VCu2 [P6/mmm] by r2SCAN => unit cell volume (Z = 1) 35.78 Å³
ZrSi3CGe3 [Pmm2] by PBEsol => unit cell volume 154.8 Å³, number of atoms in the cell 8, volume per atom 19.35 Å³
Rb2ZrF6 (rubidium hexafluorozirconate) [P-3m1] by r2SCAN0 => unit cell volume (Z = 1) 153.5 Å³, volume per atom 17.05 Å³
Au5Pd5Y2 [C2/m] by r2SCAN => unit cell volume (24 atoms) 422.6 Å³
LaHBr2 [R3m] by PET-MAD-S 1.6+D3(BJ) (machine-learned potential) => unit cell volume (hexagonal axes) 305.8 Å³, number of formula units Z 3
TiZrSr2O6 [Fm-3m] by PBEsol => unit cell volume 516.6 Å³, number of formula units Z 4, volume per atom 12.92 Å³
Ta2CrOs [Fm-3m] by r2SCAN => unit cell volume 245.3 Å³, number of atoms in the cell 16, volume per atom 15.33 Å³
MoCoGa [F-43m] by MACE-MPA-0 (machine-learned potential) => unit cell volume 180.4 Å³, number of formula units Z 4, volume per atom 15.04 Å³
In5As3S3 [Pmm2] by r2SCAN => unit cell volume (Z = 1) 314.9 Å³
GaAuSrBa [R3m] by PET-MAD-S 1.6 (machine-learned potential) => unit cell volume (hexagonal axes, 12 atoms) 453.7 Å³
GaAgMg2Se4 [I-42m] by PBEsol => unit cell volume (16 atoms) 403.2 Å³
BiNi2Lu [Fm-3m] by r2SCAN => unit cell volume (Z = 4) 272.0 Å³
Mg2SrAs2 [P-3m1] by PBEsol => unit cell volume 123.1 Å³, number of formula units Z 1
Bi2Ag4Mg [C2/m] by r2SCAN+rVV10 => unit cell volume 3160 Å³, number of formula units Z 20
Ta9Co2S6 [P-62m] by r2SCAN => unit cell volume (17 atoms) 302.9 Å³
PtTaHf2Si4 [Pmm2] by MACE-MPA-0 (machine-learned potential) (remark: doubtful: it relaxed to a cell whose proportions differ from the given one's by over 8%) => unit cell volume 132.5 Å³, number of atoms in the cell 8, volume per atom 16.56 Å³
NiCu2Pt3Nb6 [C2/m] by r2SCAN => unit cell volume (Z = 2) 369.7 Å³
La5O2NS4 [C2/m] by r2SCAN => unit cell volume 1066 Å³, number of atoms in the cell 48
CrMn3AgSe5 [R3m] by r2SCAN => unit cell volume (hexagonal axes, Z = 3) 616.2 Å³
CaCu3Pt4O12 [Im-3] by r2SCAN => unit cell volume 422.4 Å³, number of atoms in the cell 40
AlGa2BiN4 [I-4] by SevenNet-l3i5 (machine-learned potential) => unit cell volume 213.0 Å³, number of formula units Z 2
NiCo2W3 [P-3m1] by SevenNet-0 (machine-learned potential) => unit cell volume (Z = 1) 79.68 Å³
AlNiSc2 [P4/mmm] by AM05 => unit cell volume (4 atoms) 68.56 Å³
CuNi3 [Pmmn] by r2SCAN => unit cell volume 85.91 Å³, number of atoms in the cell 8